Compound & Space group & Theory & Result \\
\hline
orthorhombic ordered Si$_{0.5}$Ge$_{0.25}$Sn$_{0.25}$ & Pmm2 & PET-OMAD-S (machine-learned potential) & volume of the unit cell 95.49 Å³; number of atoms in the cell 4 \\
monoclinic Al$_{4}$GaInP$_{2}$Sb$_{4}$ & Cm & r²SCAN & volume of the unit cell 647.1 Å³; number of atoms in the cell 24 \\
cubic Mo$_{2}$Ta & Fd$\bar{3}$m & TPSS & volume of the unit cell (Z = 8) 407.1 Å³; volume per atom 16.96 Å³ \\
cubic CoRh & Pm$\bar{3}$m & PBE & volume of the unit cell 26.14 Å³; number of formula units Z 1 \\
tetragonal Co$_{4}$FeHfMn$_{2}$ & P4/mmm & r²SCAN & volume of the unit cell (8 atoms) 100.9 Å³ \\
rhombohedral Br$_{6}$PdSr & R$\bar{3}$ & PET-OMat-S (machine-learned potential) & volume of the unit cell (hexagonal axes, 24 atoms) 764.9 Å³ \\
cubic LiMgPtSi & F$\bar{4}$3m & r²SCAN & volume of the unit cell 225.1 Å³; number of formula units Z 4 \\
monoclinic aluminum orthotantalate & P2/c & SevenNet-0 (machine-learned potential) & volume of the unit cell 123.8 Å³; number of atoms in the cell 12 \\
tetragonal CrN$_{2}$RuTa$_{2}$ & P4mm & r2SCAN+rVV10 & volume of the unit cell (Z = 1) 68.28 Å³ \\
orthorhombic O$_{4}$SiTe & Cmmm & PBE & volume of the unit cell (12 atoms) 134.9 Å³ \\
rock-salt SrTe & Fm-3m & r²SCAN & volume of the unit cell 302.2 Å³; number of atoms in the cell 8; volume per atom 37.77 Å³ \\
trigonal GaGe$_{2}$S$_{5}$Sb & P3m1 & rev-vdW-DF2 & volume of the unit cell 186.6 Å³; number of formula units Z 1; volume per atom 20.74 Å³ \\
orthorhombic InN$_{5}$Ti$_{3}$ & Cmcm & r²SCAN & volume of the unit cell 378.4 Å³; number of atoms in the cell 36 \\
rhombohedral Al$_{2}$As$_{7}$GaIn$_{4}$ & R3m & LDA & volume of the unit cell (hexagonal axes) 1072 Å³; number of formula units Z 3 \\
Ag2Ni5 & I4/mmm & PET-OMat-S (machine-learned potential) & volume of the unit cell 177.9 Å³; number of formula units Z 2 \\
K2CdBiH & P21/m & r2SCAN+rVV10 & volume of the unit cell (10 atoms) 292.7 Å³ \\
Pt2Ag & P21/m & EAM (force field) & volume of the unit cell (12 atoms) 183.5 Å³; volume per atom 15.29 Å³ \\
YInTe2Cl2 & Pc & PBE+D3(BJ) & volume of the unit cell (12 atoms) 399.3 Å³ \\
tetragonal CdMgO$_{2}$ & P4/nmm & SOGGA & volume of the unit cell 91.06 Å³; number of formula units Z 2 \\
rhombohedral La$_{2}$S$_{2}$Se & R$\bar{3}$m & r2SCAN+D3(BJ) & volume of the unit cell (hexagonal axes, Z = 3) 459.6 Å³ \\
CsB3S5 & P1 & r2SCAN+SOC & volume of the unit cell 214.4 Å³; number of atoms in the cell 9; volume per atom 23.82 Å³ \\
triclinic FeGe$_{16}$O$_{48}$PSi$_{6}$ & P1 & r²SCAN & volume of the unit cell 959.0 Å³; number of atoms in the cell 72 \\
monoclinic Ga$_{4}$Nb$_{3}$Ta & Cm & PET-MAD-S 1.6 (machine-learned potential) & volume of the unit cell 263.5 Å³; number of formula units Z 2 \\
tetragonal AuFSrTe & P4/nmm & r²SCAN & volume of the unit cell 178.8 Å³; number of atoms in the cell 8 \\
tetragonal As$_{2}$CsMg$_{2}$Na & P4mm & SCAN+rVV10 & volume of the unit cell 171.4 Å³; number of formula units Z 1 \\
trigonal Se$_{6}$Si$_{2}$Ti & P$\bar{3}$1m & vdW-DF2 & volume of the unit cell (Z = 1) 210.4 Å³; volume per atom 23.38 Å³ \\
hexagonal AcCsSe$_{2}$ & P6$_{3}$/mmc & PBEsol & volume of the unit cell 298.2 Å³; number of atoms in the cell 8 \\
tetragonal Au$_{4}$La & I4/mmm & mBEEF & volume of the unit cell 212.2 Å³; number of formula units Z 2 \\
Li3In2 & P-3m1 & SevenNet-0 (machine-learned potential) & volume of the unit cell (Z = 1) 100.1 Å³; volume per atom 20.03 Å³ \\
orthorhombic Cl$_{5}$NNa$_{2}$ORu & Pmn2$_{1}$ & r²SCAN & volume of the unit cell 449.6 Å³; number of atoms in the cell 20 \\
NaMn2InTe4 & I-42m & PBE & volume of the unit cell (Z = 2) 555.3 Å³ \\
orthorhombic Al$_{2}$LaLuO$_{6}$ & Imm2 & SevenNet-0 (machine-learned potential) & volume of the unit cell (20 atoms) 213.4 Å³ \\